Compound	Symmetry	System	Method	Remark	Result
HfZr2Ag	P4/mmm	+1% biaxial strain in the (110) plane	PET-MAD-S 1.6 (machine-learned potential)	-	strain energy per atom 0.998 meV per atom; mean in-plane stress (negative in compression) 0.775 GPa
Ba6SrCa2Zn3	Cmm2	(001)-plane biaxial strain: +1.5%	DFT (r2SCAN)	doubtful	strain energy per atom 2.084 meV per atom